First-principles data

| crystal | space group | functional | surface ionisation potential (IP) with the slab's exchange-correlation functional [eV] | surface electron affinity calculated with the slab's functional [eV] |
|---|---|---|---|---|
| orthorhombic HfSnO4(010) | Pmn21, orthorhombic | r²SCAN+rVV10 | 8.44 | 5.33 |
| rhombohedral ZnGa2ZrN4(11-20) | R3m, rhombohedral | DFT-r2SCAN | 4.99 | 2.80 |